Computed values

trigonal MoNb₃V₂C₄ (P3m1)
functional: r2SCAN meta-GGA
magnetic moment per formula unit: 0.00 μB

Pt2VNiGe2 (P-4m2)
functional: v2-sregTM
remark: another spin order may be lower
magnetic moment per formula unit: 2.17 μB

rhombohedral ScSbCr₂O₆ (R3)
functional: optB86b-vdW
remark: not the ground state
magnetic moment per formula unit: 6.0 μB

monoclinic VSrP₂O₈ (C2/m)
functional: r2SCAN meta-GGA
remark: other calculations of this phase find no net moment
magnetic moment per formula unit: 1.00 μB

monoclinic MoCa₃O₆ (P2₁/c)
functional: r2SCAN meta-GGA
magnetic moment per formula unit: 0.00 μB

trigonal Pt₂Sn₂VS₁₀ (P3̄m1)
functional: rev-vdW-DF2
remark: another spin order may be lower
magnetic moment per formula unit: 1.05 μB

monoclinic SnTa₂As₃ (Cm)
functional: r2SCAN+rVV10
magnetic moment per formula unit: 0.00 μB

tetragonal PbTeO₃ (P4₁)
functional: r2SCAN meta-GGA
magnetic moment per formula unit: 0.00 μB